KBe2BO3F2 (space group R-3c) / MACE-MPA-0 (machine-learned potential) / volume of the unit cell (hexagonal axes) 690.2 Å³ / number of atoms in the cell 54
Cu2ZnSnS4 (space group I-42m) / r²SCAN+rVV10 / unit cell volume 313.0 Å³ / number of formula units Z 2